Compound & Symmetry & Functional & Remark & Net magnetic moment [μB per formula unit] \\
\hline
LaEr2S3F3 & P4/nmm & r2SCAN & 4f moments left out & 0.00 \\
La₅Pb₃As & #193 & r2SCAN & - & 0.00 \\
Sr₃AsBr₃ & #221 & PBE & - & 0.00 \\
LiMg₃Mn₂Te₆ & #115 & r2SCAN & the magnetic order is undecided & 9.0 \\
Ag₂CrIO₆ & #146 & r2SCAN & - & 0.00 \\
HfNiBi & Pmma & r2SCAN+rVV10 & - & 0.00 \\
CoAl₃ & #164 & HSE06 & another spin order may be lower & 1.06 \\
Co₂RuCu & #187 & PBE & another spin order may be lower & 2.60 \\
InAlN₂ & #8 & r2SCAN+rVV10 & - & 0.00 \\
MgSnTe₂ & #156 & r2SCAN+rVV10 & - & 0.00 \\
SnI & #166 & r2SCAN+rVV10 & - & 0.00 \\
Cs₂Ta₂Te₃S₃ & #5 & r2SCAN+rVV10 & - & 0.00 \\
Sr₂NiOsO₆ & #14 & r2SCAN & - & 4.0 \\
Lu₂Ni₃Zn₁₄ & #166 & r2SCAN & - & 0.00 \\
Ba₂Cu₂ThTe₅ & #12 & r2SCAN+rVV10 & - & 0.00 \\
Ba₂UCu₂S₅ & #12 & PBEsol & - & 2.0 \\